r²SCAN-L predicts that WCo2Ni in I-4m2 (remark: another spin order may be lower) has a total magnetic moment of 1.63 μB per formula unit.
DFT-r2SCAN predicts that ThNbN3 in R3c has a total magnetic moment of 0.00 μB per formula unit.
DFT-r2SCAN gives Mn2B (dimanganese boride) in P-62m a total magnetic moment of 1.82 μB per formula unit.
DFT-r2SCAN predicts that NaAgAl3Si in P4/nmm has a total magnetic moment of 0.00 μB per formula unit.
r²SCAN+rVV10 predicts that Rb3BP2 in C2/c has a total magnetic moment of 0.00 μB per formula unit.
DFT (LDA) predicts that Ni3Ga in Pm-3m has a total magnetic moment of 0.69 μB per formula unit.
r²SCAN+U predicts that BaLaNiO4 in I4mm (remark: the magnetic order is undecided) has a total magnetic moment of 1.00 μB per formula unit.
DFT-r2SCAN gives CeNd2TiO7 in Cmc2_1 (remark: 4f moments left out) a total magnetic moment of 0.00 μB per formula unit.
DFT-PBE gives K3Mn2Si2O8 in P2 a total magnetic moment of 0.00 μB per formula unit.
DFT (LDA) gives CoPdGe in P3m1 (remark: another spin order may be lower) a total magnetic moment of 0.77 μB per formula unit.
r²SCAN+rVV10 predicts that InThSe3 in P-3m1 has a total magnetic moment of 0.00 μB per formula unit.
r²SCAN+rVV10 gives Au3TaSe4 in P-43m a total magnetic moment of 0.00 μB per formula unit.
r²SCAN+rVV10 gives Ag2CdSiTe4 in I-4 a total magnetic moment of 0.00 μB per formula unit.
DFT-r2SCAN predicts that CrNiPd14 in Amm2 has a total magnetic moment of 1.31 μB per formula unit.
DFT-r2SCAN predicts that TaNbSnC in R-3m has a total magnetic moment of 0.00 μB per formula unit.
mBEEF gives Cs3NiO2 in P4_2/mnm a total magnetic moment of 1.00 μB per formula unit.
DFT-PBEsol gives CoPtPd in P3m1 (remark: other calculations of this phase find no net moment) a total magnetic moment of 2.56 μB per formula unit.
rev-vdW-DF2 gives Li2MgF4 in C2/m a total magnetic moment of 0.00 μB per formula unit.
r²SCAN+rVV10 gives InGeSe in R-3m a total magnetic moment of 0.00 μB per formula unit.
r²SCAN+rVV10 predicts that Ca3Al2O6 (tricalcium aluminate) in I4/mmm has a total magnetic moment of 0.00 μB per formula unit.
DFT-PBEsol gives LuCo2 in I41/amd (remark: doubtful) a total magnetic moment of 1.80 μB per formula unit.
PBE+U predicts that Ta3NbV4O20 in Pm has a total magnetic moment of 0.00 μB per formula unit.
DFT-r2SCAN predicts that Sc2GaGe in Amm2 has a total magnetic moment of 0.00 μB per formula unit.
r²SCAN+rVV10 predicts that Na2PdP2 in Pbca has a total magnetic moment of 0.00 μB per formula unit.
r²SCAN+rVV10 gives PHSF2 in P2_1/c a total magnetic moment of 0.00 μB per formula unit.
r²SCAN+U+rVV10 predicts that LuCrF5 in P-1 has a total magnetic moment of 0.00 μB per formula unit.
DFT-r2SCAN gives A15 Nb3Os a total magnetic moment of 0.00 μB per formula unit.
DFT-r2SCAN predicts that Sr4IrNiO8 in Cmmm has a total magnetic moment of 0.00 μB per formula unit.
DFT-r2SCAN predicts that LiFeAlSi in F-43m has a total magnetic moment of 0.00 μB per formula unit.
DFT-HSE06 predicts that NaAuBr2 in Pmmn has a total magnetic moment of 0.00 μB per formula unit.
r²SCAN+rVV10 predicts that Tl2HgTe4 in I-4 has a total magnetic moment of 0.00 μB per formula unit.
DFT-r2SCAN predicts that CuAu-type NiPt has a total magnetic moment of 1.29 μB per formula unit.